DFT (PBE) run on MoO2Se (space group P4/mmm, No. 123) finished: unit cell volume (Z = 1) = 72.91 Å³, volume per atom = 18.23 Å³